{"compound": "Pb2CuInO3S", "space_group": "P4/nmm, tetragonal", "method": "SG4", "harmonic mean of the directional hole effective masses [m_e]": 2.091, "median optical transition energy [eV]": 3.819}
{"compound": "Ba4Te3O", "space_group": "Pm-3m, cubic", "method": "GGA-PBEsol", "harmonic mean of the directional hole effective masses [m_e]": 1.142, "Voigt–Reuss–Hill shear modulus [GPa]": 20.04, "polycrystalline Young's modulus (Hill) [GPa]": 50.50, "highest zone-center phonon frequency of the computed cell [cm⁻¹]": 132.2, "Hill-averaged Poisson ratio": 0.260, "polycrystalline longitudinal sound velocity [km/s]": 3.457}